DFT results

* YCu<sub>2</sub>Al<sub>9</sub> in No. 141: DFT-r2SCAN n(Y 4d) per atom summed over filled states 2.1, Y 4d-band center vs. E<sub>F</sub> (occupied states) -2.53 eV, n(Cu 3d) per atom summed over filled states 9.7, Cu 3d-band center vs. E<sub>F</sub> (occupied states) -4.39 eV, n(Al 3p) per atom summed over filled states 2.2, Al 3p-band center vs. E<sub>F</sub> (occupied states) -4.40 eV
* AlAsS<sub>4</sub> in No. 82: PET-MAD-S 1.6+D3(BJ) (machine-learned potential) atomic volume 23 Å^3/atom
* Gd<sub>2</sub>ICl<sub>5</sub> in No. 6: r2SCAN+rVV10 magnitude of the Gd spin magnetic moment with spin-orbit coupling 6.95 Bohr magnetons, net spin magnetisation including spin-orbit coupling 13.95 μB per formula unit
* CaIrSn<sub>2</sub> in No. 63: DFT-r2SCAN one-dimensional r.m.s. amplitude of vibration of calcium atoms at 298 K 0.098 angstrom, one-dimensional r.m.s. amplitude of vibration of iridium atoms at 298 K 0.077 angstrom, one-dimensional r.m.s. amplitude of vibration of tin atoms at 298 K 0.081 angstrom
* V<sub>2</sub>Mo<sub>5</sub>Cr in No. 55: DFT-r2SCAN zz component of the V electric-field-gradient tensor in its principal axis system 0.26 ×10²¹ V/m², η of the EFG at V 0.77, V quadrupolar coupling constant C<sub>Q</sub> (absolute value) 0.325 MHz, maximum vanadium nuclear quadrupole resonance (NQR) frequency 0.065 MHz, zz component of the Cr electric-field-gradient tensor in its principal axis system 1.32 ×10²¹ V/m², η of the EFG at Cr 0.18
* MgFeGa in P4/nmm: r2SCAN + spin-orbit coupling spin magnetisation 0.53 T
* ordered Hg<sub>0.5</sub>Cd<sub>0.5</sub>Se<sub>0.5</sub>S<sub>0.5</sub> in No. 160, (01-18) facet, outermost layer CdS (out of HgCdSeS), subsurface HgCdSeS, from the bulk band edges: DFT-HSE06 surface electron affinity (EA) 5.4 eV
* BSF in No. 11, neutral S interstitial, 24-atom cell: r2SCAN+D3(BJ) largest displacement of a host atom 1.635 angstrom
* ScSbO4 in P21/c: DFT-r2SCAN lowest optical-branch frequency at the BZ center (negative for an imaginary mode) 122.3 cm⁻¹, isotropic average of the lattice thermal conductivity tensor at 300 K 21.47 W m⁻¹ K⁻¹, directionally averaged lattice thermal conductivity at 300 K without isotope scattering 21.55 W m⁻¹ K⁻¹
* Zr<sub>3</sub>Al<sub>4</sub> in No. 71: PET-OMat-S (machine-learned potential) formation energy from the elements -0.5 eV/atom
* Co2Ti3P6TeO24 in R3: r2SCAN+U n(Te 5s) per atom summed over filled states 1.7, normalized first moment of the occupied Te 5s projected density of states about the VBM -10.46 eV, n(Te 5p) per atom summed over filled states 1.7, normalized first moment of the occupied Te 5p projected density of states about the VBM -8.03 eV, n(O 2p) per atom summed over filled states 5.0, normalized first moment of the occupied O 2p projected density of states about the VBM -5.34 eV
* Sc4Co3Sb4 in Pm: DFT-r2SCAN theoretical energy gap including spin-orbit interaction 0.00 eV
* Sr<sub>2</sub>PdAgN in No. 123: DFT-r2SCAN log-log slope of magnetic moment versus volume 1.28, modulus of hydrostatic compression 59.9 GPa
* La<sub>5</sub>V<sub>2</sub>O<sub>12</sub> in No. 5: r2SCAN+U Weiss temperature θ<sub>W</sub> 1.4 K
* ScAgIn in No. 189: DFT-r2SCAN elastic stiffness constant C<sub>11</sub> 151 GPa, elastic stiffness constant C<sub>12</sub> 52.4 GPa, elastic stiffness constant C<sub>13</sub> 70.7 GPa, elastic stiffness constant C<sub>33</sub> 98.4 GPa, elastic stiffness constant C<sub>44</sub> 62.2 GPa
* LiNb3O8 in C2/c: r2SCAN shifted to the HSE06 gap static refractive index n(0) 2.24, ε<sub>∞</sub> 5.01, real part of the complex refractive index at 589 nm 2.31, static electronic birefringence 0.147, birefringence at a wavelength of 589 nm 0.167, Abbe number (ν<sub>d</sub>) 24
* BaMgCu<sub>2</sub>P<sub>2</sub> in No. 164, +1% biaxial strain in the (11-20) plane: LDA (VWN) average DOS within approximately ±0.2 eV of the Fermi level 0.129 states/eV per atom
* B1 AgF: r2SCAN + spin-orbit coupling (remark: The undoped crystal's own electrons and holes change the coefficient by 10 μV/K or more up to 10²¹ per cm³ at 300 K, up to 10²¹ at 600 K and up to 10²¹ at 900 K, and the second set's often at heavier doping and lower temperature too. Those values hang on the overlap, and on giving electrons and holes the same relaxation time. r2SCAN can close a real gap. HSE06 gives these bands a gap of 1.31 eV) σ/τ at zero doping and T = 300 K 6.5 ×10¹⁸ per Ω m s, σ/τ at zero doping and T = 600 K 13 ×10¹⁸ per Ω m s, σ/τ at zero doping and T = 900 K 20 ×10¹⁸ per Ω m s
* Ta<sub>2</sub>NbPd<sub>8</sub> in No. 12: DFT-r2SCAN shortest Ta–Pd bond length 2.66 angstrom, shortest Nb–Pd bond length 2.77 angstrom
* Ru5RhGa6 in Immm: DFT-r2SCAN bulk modulus B<sub>0</sub> 224 GPa
* YZrB4 in P6/mmm: DFT-HSE06 (remark: without LO-TO splitting) highest optical phonon frequency at Γ 766 cm⁻¹
* ThSb in No. 225, (100) facet, outermost layer ThSb, subsurface ThSb: r2SCAN+rVV10 surface energy σ 0.8 J/m^2
* Hf<sub>2</sub>V<sub>3</sub>Ga in No. 166: DFT-r2SCAN ω<sub>p</sub> 3.65 eV, RMS Fermi velocity 2.74 ×10⁵ m/s, λ × ρ<sub>0</sub> 11.0 ×10⁻¹⁶ Ω m², ħω_p,min 3.50 eV, ω<sub>p</sub>,max 3.94 eV, resistivity–mean free path product along the best axis 9.38 ×10⁻¹⁶ Ω m²
* GaSb in No. 166, -1% uniaxial strain along [0001]: DFT-r2SCAN E(ε) − E(0) 0.923 meV/atom, σ<sub>uniaxial</sub> (tensile > 0) -1.022 GPa
* GaN/Al<sub>0.5</sub>Ti<sub>0.5</sub>O<sub>1.5</sub>N<sub>0.17</sub> interface: DFT-r2SCAN (remark: a learned potential made the glass) gate insulator density ρ<sub>ins</sub> 3.185 g/cc, gate dielectric optical permittivity ε<sub>opt</sub> 3.924
* Pd<sub>6</sub>Cu<sub>2</sub>B in No. 225: DFT-r2SCAN elastic stiffness constant C<sub>11</sub> 217 GPa, elastic stiffness constant C<sub>12</sub> 147 GPa, elastic stiffness constant C<sub>44</sub> 51.9 GPa
* monoclinic Ba<sub>2</sub>BiTaO<sub>6</sub>, (111) facet, outermost layer O, subsurface O and O, from the bulk band edges: DFT-r2SCAN surface electron affinity (EA) 2.0 eV
* SrMg<sub>3</sub>SiN<sub>4</sub> in No. 88, Li at the Sr position: DD-RSH-CAM (remark: further charges may be stable) acceptor ionization energy (-/0) 0.93 eV, (-/0) defect level below the bottom of the conduction band 3.48 eV
* MnNiRhSn in No. 119: DFT-r2SCAN reflectance (λ = 450 nm) 40 %, reflectance (λ = 550 nm) 46 %, reflectance (λ = 633 nm) 46 %, reflectance (λ = 650 nm) 47 %
* amorphous Si94Mg6 oxynitride with 73% N: r2SCAN with HSE06's shift (remark: a learned potential made the glass) theoretical Tauc gap 4.772 eV, RI at 633 nm 1.885
* ordered MgIn<sub>0.5</sub>Ga<sub>0.5</sub> in No. 123: DFT-r2SCAN electronic density of states at the Fermi level N(E<sub>F</sub>) 0.33 per eV per atom
* PtCo<sub>2</sub>PdNi<sub>4</sub> in No. 47, -0.5% uniaxial strain along [100]: EAM (force field) E(ε) − E(0) 0.088 meV/atom, σ<sub>uniaxial</sub> (tensile > 0) -0.459 GPa